FeAu2InO6 [C2/c] / r²SCAN+U / modulus of elasticity in shear: 47.1 GPa / Young modulus: 129 GPa / Poisson ratio: 0.37 / volumetric mass density: 9.05 g/cm³ / bulk modulus of elasticity: 156 GPa / universal anisotropy factor AU: 4.5
orthorhombic Ca3InGa [Cmcm] / r2SCAN / principal EFG component Vzz at the In site: -1.67 ×10²¹ V/m² / indium electric field gradient (EFG) asymmetry parameter: 0.03 / magnitude of e²qQ/h at the In site: 31.2 MHz / In NQR frequency ν_NQR (highest line): 5.20 MHz / principal EFG component Vzz at the Ga site: -1.28 ×10²¹ V/m² / gallium electric field gradient (EFG) asymmetry parameter: 0.04
cubic BaAlF6 [Fm-3m] / r2SCAN / atomic volume: 21.2 Å^3/atom
orthorhombic Ba3Au [Cmcm] / r²SCAN+rVV10 / Drude plasma frequency: 1.98 eV / Fermi velocity vF (rms): 2.77 ×10⁵ m/s / ρ0 × λ: 37.9 ×10⁻¹⁶ Ω m² / smallest intraband plasma frequency: 1.78 eV / largest principal plasma frequency: 2.29 eV / product of bulk resistivity and mean free path (ρ0λ) along the optimal axis: 29.7 ×10⁻¹⁶ Ω m²
orthorhombic Ba3ZnGa2 [Cmmm] / r2SCAN / ΔEf: -0.29 eV per atom
tetragonal Cu2InAlTe4 [I-42m], electrons as charge carriers / HSE06 + SOC / absolute Seebeck coefficient S(T = 300 K) at doping level N = 1e+18 cm⁻³: -380 μV K⁻¹ / absolute Seebeck coefficient S(T = 300 K) at doping level N = 1e+19 cm⁻³: -189 μV K⁻¹ / absolute Seebeck coefficient S(T = 300 K) at doping level N = 1e+20 cm⁻³: -60 μV K⁻¹ / absolute Seebeck coefficient S(T = 300 K) at doping level N = 1e+21 cm⁻³: -23 μV K⁻¹
Zn2SiO4-III, Al substituting for Si (Al_Si), under the most favorable growth conditions for the defect / r²SCAN with HSE06 band edges (remark: further charges may be stable) / charge-state 0 formation energy (EF at the VB maximum): 2.07 eV / charge-state -1 formation energy (EF at the VB maximum): 4.00 eV
orthorhombic Ca2LaRh [Cmcm] / r2SCAN / 400–700 nm absorption cross section per volume of a sphere in water in the small-particle limit: 25 μm²/μm³ / 700–1350 nm absorption cross section per volume of a sphere in water in the small-particle limit: 6.9 μm²/μm³
LaYPS [R3m], (11-20) surface, 10.1 Å film / HSEsol+SOC / DOS near EF (about ±0.2 eV): 0.323 states/eV per atom
tetragonal K2NaNbOF5 [I4mm] / r2SCAN / nearest-neighbour bond length d(Nb–O): 1.77 Å / nearest-neighbour bond length d(Nb–F): 2.06 Å / nearest-neighbour bond length d(Na–F): 2.22 Å / nearest-neighbour bond length d(K–F): 2.87 Å
monoclinic La4Sn3Ge [Cm] / SevenNet-l3i5 (machine-learned potential) / G_Hill: 18.30 GPa / modulus of elasticity (Hill average): 49.01 GPa / highest zone-center phonon frequency of the computed cell: 139.8 1/cm / mixing enthalpy with respect to Cmcm LaSn and Cmcm LaGe: 18.92 meV per atom / Poisson's ratio (Voigt–Reuss–Hill average): 0.339 / polycrystalline longitudinal sound velocity: 3.382 km s⁻¹
monoclinic Ba2(TeO2)(TeO3) [Pm] / r2SCAN / modulus of elasticity in shear: 18.5 GPa / Young modulus: 48.8 GPa / Poisson ratio: 0.32 / volumetric mass density: 5.43 g/cm³ / bulk modulus of elasticity: 43.7 GPa / universal anisotropy factor AU: 0.73
Ca2MgPd3Ga4 [P-4m2] / r2SCAN / width of the energy range where the principal components of Re ε differ in sign: 0.00 eV / absorptive part ε2 of the interband dielectric function averaged from 800 to 2500 nm: 38
NiAs-type BaO, O vacancy defect (Vac_O), under the most favorable growth conditions for the defect / r²SCAN with HSE06 band edges (remark: further charges may be stable) / defect formation energy at mid-gap: -0.90 eV
monoclinic Rb4IrO4 [C2/m] / PBEsol / G_Hill: 14.79 GPa / modulus of elasticity (Hill average): 37.94 GPa / largest local spin magnetic moment μ_spin: 1.275 μ_B / Poisson's ratio (Voigt–Reuss–Hill average): 0.283 / polycrystalline longitudinal sound velocity: 3.054 km s⁻¹ / transverse wave speed cT in a polycrystalline solid: 1.681 km s⁻¹
monoclinic C16Cl6F4 [P21/c] / r²SCAN+rVV10 / ΔEf: -0.31 eV per atom
SrCrTi(PO4)3 [R3c] / HSE06 / calculated Eg^dir: 3.95 eV
CaInAsO [P63mc] / TPSSh / calculated smallest valence-to-conduction band gap at the same k-point: 1.421 eV
monolayer phosphorene on AuAl2(111) / r²SCAN+rVV10 (remark: the sheet didn't stay whole) / work of adhesion W_adh for rigid separation: 0.976 J/m² / height of the monolayer above the substrate surface: 2.416 Å / work function Φ of the contact: 4.421 eV
Sm on GaN(000-1) / r²SCAN with HSE06 band edges (remark: this method failed its lab check; 4f levels left out) / Schottky barrier to the conduction band: 0.38 eV / Schottky barrier to the valence band: 2.77 eV
orthorhombic Mg5ZnIn6 [Immm] / r2SCAN / free-carrier plasma energy without interband screening: 8.45 eV / minimum unscreened plasma energy over polarizations: 7.76 eV / lowest bulk plasmon energy: 11.50 eV / −ε1/ε2 at 633 nm: 1.3 / solar absorptance of an opaque sample: 15 % / daylight transmission at 10 nm thickness: 13 %
V–β-Ga2O3(001) interface / r2SCAN / interfacial energy γ: -1.80 J/m²
tetragonal Y5Rh4Ir [P4/mmm] / r2SCAN / mean Bader atomic volume of yttrium: 14.3 Å^3 / mean Bader atomic volume of rhodium: 25.2 Å^3 / mean Bader atomic volume of iridium: 26.8 Å^3
rhombohedral La2Co2Ge [R-3m] / rev-vdW-DF2 (remark: doubtful: it includes the strain energy of another functional's geometry) / ΔEf: -0.31 eV per atom
monoclinic AgGa9Al2 [C2/m] / r2SCAN / imaginary part of the dielectric constant due to interband transitions at 0.5 eV: 179 / imaginary part of the dielectric constant due to interband transitions at 0.75 eV: 73 / imaginary part of the dielectric constant due to interband transitions at 1 eV: 48 / imaginary part of the dielectric constant due to interband transitions at 1.25 eV: 44 / imaginary part of the dielectric constant due to interband transitions at 1.5 eV: 39 / imaginary part of the dielectric constant due to interband transitions at 2 eV: 34
trigonal VBr2 [P-3m1], 300 K / r²SCAN+U+rVV10 / grain-interior phonon thermal conductivity parallel to a at 100 nm grain size: 9.7 W/m-K / b-axis κph within one 100 nm crystallite: 9.7 W/m-K / κL along c in a single 100 nm grain: 0.82 W/m-K
monoclinic In2GaBi [P21/m] / r²SCAN+rVV10 / number of 4p electrons per gallium atom in filled states: 2.0 / DOS-weighted average of E − EF over occupied Ga 4p states: -3.85 eV / number of 6s electrons per bismuth atom in filled states: 1.8 / DOS-weighted average of E − EF over occupied Bi 6s states: -10.59 eV / number of 6p electrons per bismuth atom in filled states: 3.0 / DOS-weighted average of E − EF over occupied Bi 6p states: -2.78 eV
TiHf2NbC4 [R3m], (11-20) surface, 8.0 Å film / HSEsol (remark: doubtful: it includes the strain energy of another functional's geometry) / surface energy σ: 3.91 J/m²
triclinic C4H12FeN10S4 [P-1] / r²SCAN + SOC / spin splitting ΔEVB: 0.00 meV / k-linear spin-splitting coefficient of the valence band: 0.00 eV Å / energy separation of the spin-split conduction bands: 0.00 meV / spin-splitting coefficient α for conduction electrons: 0.00 eV Å
AgCuAl2O4 [P-6m2], neutral Ag vacancy, Ag-rich / r2SCAN / formation energy without structural relaxation: 0.89 eV
monoclinic Ho2Te4O11 [C2/c] / r2SCAN / band center of the strongest IR absorption: 555 1/cm / infrared intensity IIR of the strongest IR-active phonon: 1733 km/mol / summed IR intensity ΣI_IR: 14730 km/mol / frequency of the highest polar LO mode: 817 1/cm
monoclinic CsBiGeTe3 [P21/m] / r²SCAN shifted to the HSE06 gap + SOC / calculated absorption threshold measured from the band-gap energy: 0.24 eV / direct optical absorption onset E_onset at 10 μm⁻¹: 1.30 eV / α_direct at λ = 589 nm: 30 per μm / theoretical maximum power conversion efficiency of a 0.5 μm thick solar cell from direct absorption: 23.0 %